Computed values

When tetragonal FePt3 (space group P4/mmm) is calculated with PBEsol+DMFT, the calculated bandgap energy is 0.0 eV. We ran HSE06 hybrid DFT on orthorhombic InS6Sm3 (space group Pnnm) (remark: 4f levels left out) and found that its calculated bandgap energy is 1.8 eV. When monoclinic B3H16Li3N2 (space group P21) is calculated with HSE06 hybrid DFT, the calculated bandgap energy is 7.6 eV. When trigonal AlFe2Si2 (space group P-3m1) is calculated with HSE06 hybrid DFT, the calculated bandgap energy is 0.0 eV. When LiBeP (space group P4/nmm) is calculated with GW (G₀W₀@PBE), the calculated bandgap energy is 2.0 eV. We ran HSE06 hybrid DFT on orthorhombic B2BeC2 (space group Pmmn) and found that its calculated bandgap energy is 1.1 eV. When the (110) surface of γ-CuI (space group F-43m) (12.6 Å film) is calculated with HSE06 hybrid DFT, the calculated bandgap energy is 2.9 eV. In the lab, bulk CuI (F-43m) shows a band gap of 3.1 eV (approximate value). When SrLaAgTe3 (space group C2/m) is calculated with HSE06 hybrid DFT, the calculated bandgap energy is 1.2 eV.